DFT results

hybrid DFT (HSE06) predicts that the (10-11) face of NZP-type CdZr4(PO4)6 (terminated by O over O, P, O, O and Zr, from the bulk band edges) has a surface IP of 9.86 eV. DFT (r2SCAN) gives the (001) surface of BiAl(AsO3)(BO3) (P21) a surface IP of 5.89 eV. r2SCAN+U predicts that the (10-1) face of Co(VO)2(PO4)2 (#14) (terminated by V over 2 O, from the bulk band edges) has a surface IP of 5.99 eV. hybrid DFT (HSE06) gives the (111) face of monoclinic BaBiO3 (#12) (terminated by O over O and O, from the bulk band edges) a surface IP of 5.01 eV.